First-principles data

At the r2SCAN+U level, MnAlO3 (P-1) shows a minimum Al–O interatomic distance of 1.84 Å and a minimum Mn–O interatomic distance of 1.88 Å.
At the r2SCAN+U level, CuTeF6 (Cc) shows a formation energy per atom of -2.04 eV atom⁻¹.
At the r2SCAN level, BaAg2Zn4 (I4/mmm) shows a formation energy per atom of -0.12 eV atom⁻¹.
According to r2SCAN, Mg3Ag4 (I4/mmm) has an unscreened free-carrier plasma energy ħω_p of 7.85 eV, a ħω of the lowest plasmon of 7.83 eV, a plasmonic quality factor −ε1/ε2 at 633 nm of 3.0, a solar absorptance at zero transmittance of 17 %, a daylight transmission at 10 nm thickness of 42 % and a bandwidth of hyperbolic dispersion of 0.00 eV.
According to HSE06, TiSe3 (P21/m) has a calculated direct gap Eg^dir of 0.71 eV.
According to r2SCAN, CsSrSbBr6 (P312) has a length of lattice vector a of 7.649 Å and a unit cell dimension c of 7.903 Å.
At the HSE06 level, substitutional Ga on the Ge site (Ga_Ge) (site 1 of 3) in ordered Sn0.4Ge0.6Te (R3m) (doped with 8.33% gallium) shows a calculated largest Eg near the Fermi energy of 0.397 eV and a calculated HOMO-LUMO energy gap ΔEHL of 0.000 eV.
According to r2SCAN+rVV10, Mn3PtS8 (R-3m) has an average Bader volume per Mn atom of 8.9 Å³, an average Bader volume per Pt atom of 15.3 Å³ and an average Bader volume per S atom of 23.1 Å³.
According to r2SCAN, Pd4AuHgAs (P4/mmm) has an interband part of Im ε(ω) at a photon energy of 0.5 eV of 65, an interband part of Im ε(ω) at a photon energy of 0.75 eV of 41, an interband part of Im ε(ω) at a photon energy of 1 eV of 24, an interband part of Im ε(ω) at a photon energy of 1.25 eV of 30, an interband part of Im ε(ω) at a photon energy of 1.5 eV of 33 and an interband part of Im ε(ω) at a photon energy of 2 eV of 20.
According to r2SCAN+rVV10, SrZnSnSe4 (Fdd2) has a bulk elastic modulus of 35 GPa.
According to HSE06, U(PO4)Cl (Cmcm) has a calculated electronic band gap of 3.11 eV.
According to r2SCAN, MgTiNi4 (F-43m) has a formation energy per atom of -0.29 eV atom⁻¹.
At the r2SCAN+U level, MgNi2O4 (I41/a) shows a modulus of rigidity (G) of 65.2 GPa, a Young modulus of 174 GPa, a Poisson ratio (ν) of 0.34, a crystal density of 4.92 g cm⁻³, a bulk modulus of 177 GPa and a universal anisotropic index of 1.3.
According to r2SCAN, Sc2InN (Cmcm) has a N(EF) of 0.34 per eV per atom.
According to r2SCAN, Ba2Ag4Zn3Sn (P-4m2) has a C11 of 83.0 GPa, a C12 of 26.5 GPa, a C13 of 46.7 GPa, a C33 of 67.5 GPa, a C44 of 19.6 GPa and a C66 of 6.2 GPa.
According to r2SCAN, LaMg3Cu8 (R3m) has a mean Bader effective charge QB of La of 1.20 e, a mean Bader effective charge QB of Mg of 1.52 e and a mean Bader effective charge QB of Cu of -0.72 e.
According to r2SCAN, non-crystalline 95Ta2O5–5La2O3 (mol%) (remark: a learned potential made the glass) has a total dielectric constant (electronic + ionic) of 20.844.
According to r2SCAN+rVV10, SrCa2BiP (P4/mmm) has a bulk elastic modulus of 38 GPa.
At the r2SCAN level, GdHSe (P-6m2) shows a H quadrupolar coupling constant CQ (absolute value) of 0.033 MHz, a highest-frequency H NQR line of 0.024 MHz, an electric field gradient (EFG) Vzz at selenium nuclei of 4.34 ×10²¹ V/m² and an asymmetry parameter of the electric field gradient at Se of 0.02.
At the PBEsol level, CoPtSi4 (P4/mmm) (at 6 GPa) shows a ρ0λ along c of 17.48 10⁻¹⁶ Ω m².
According to r2SCAN, BeCdHgSe3 (Cm) has an avg. 1NN shell distance (Se site) of 2.403 Å.
According to r2SCAN, Pm2UO6 (Immm) has a conduction-band effective mass of 4.10 m0.
According to r2SCAN, Ga2BiSbS8 (Cmmm) has a lowest zone-centre optic mode frequency (negative when imaginary) of -90.92 cm⁻¹.
According to r2SCAN, Gd2Ni2Cu (Immm) has an electric field gradient (EFG) Vzz at gadolinium nuclei of 9.23 ×10²¹ V/m², an asymmetry parameter of the electric field gradient at Gd of 0.21, a Gd quadrupolar coupling constant CQ (absolute value) of 283 MHz, a highest-frequency Gd NQR line of 143 MHz, an electric field gradient (EFG) Vzz at nickel nuclei of 6.16 ×10²¹ V/m² and an asymmetry parameter of the electric field gradient at Ni of 0.27.